Q: What does r2SCAN shifted to the HSE06 gap give for BaSr2CuF8 (P-1)?
A: The direct absorption onset at α = 1 μm⁻¹ is 5.75 eV, the calculated absorption onset energy minus bandgap is 0.32 eV, the direct absorption onset at α = 10 μm⁻¹ is 8.14 eV, the 589 nm absorption coefficient due to k-conserving transitions is 0.00 per μm and the ideal solar conversion efficiency of a 0.5 micron thick PV cell without phonon-assisted absorption is 0.0 %.

Task: estimate the r2SCAN shifted to the HSE06 gap result for MgZrSe2 (P63/mmc).
Answer: calculated absorption onset energy minus bandgap 0.68 eV, direct absorption onset at α = 10 μm⁻¹ 1.54 eV, 589 nm absorption coefficient due to k-conserving transitions 46 per μm and ideal solar conversion efficiency of a 0.5 micron thick PV cell without phonon-assisted absorption 12.3 %

Q: What does r2SCAN+rVV10 with HSE06 band edges give for Co(0001) on SnO2-ended BaSnO3(001) (cubic perovskite structure)?
A: The barrier height ΦBn is -0.14 eV.

Task: estimate the hybrid DFT (HSE06) result for the SrRh2(10-10) surface (P63/mmc, no. 194) (14.0 Å film).
Answer: DOS within ~0.2 eV of EF 0.668 states/eV per atom

Q: What does r2SCAN+rVV10 give for ZrTa2O7 (R-3m, no. 166)?
A: The calculated minimum direct band gap is 2.91 eV.

Task: estimate the DFT (r2SCAN) result for W3Al8 (C2/m, no. 12).
Answer: second-order elastic constant C46 -19.0 GPa

Task: estimate the DFT (r2SCAN) result for NiRhZnIn (Pmmm, no. 47).
Answer: mean atoms-in-molecules (AIM) basin volume for Ni 13.1 Å³, mean atoms-in-molecules (AIM) basin volume for Rh 17.3 Å³, mean atoms-in-molecules (AIM) basin volume for Zn 11.9 Å³ and mean atoms-in-molecules (AIM) basin volume for In 14.7 Å³

Task: estimate the r2SCAN+rVV10 shifted to the HSE06 gap result for RbRaVS4 (P21/m, no. 11).
Answer: long-wavelength limit of the optical refractive index n∞ 2.27, optical permittivity ε_opt 5.14, index of refraction at 589 nm 2.48, Δn(λ → ∞) 0.105, 589 nm birefringence 0.166 and direct absorption onset at α = 1 μm⁻¹ 2.71 eV